Computed values

Q: What does HSE06 give for a defect pair of F on the O site and Y on the Hf site in o-HfO2 (Pca2_1, orthorhombic)?
A: The complex binding energy (Fermi level in the middle of the gap, positive = bound) is 0.43 eV and the complex binding energy (neutral defects, positive = bound) is 5.49 eV.

Task: estimate the HSE06 result for a defect pair of Cl on the C site and P on the Si site in 4H-SiC.
Answer: complex binding energy (Fermi level in the middle of the gap, positive = bound) 0.19 eV, complex binding energy (Fermi level at the conduction band minimum, positive = bound) 1.57 eV and complex binding energy (neutral defects, positive = bound) 1.88 eV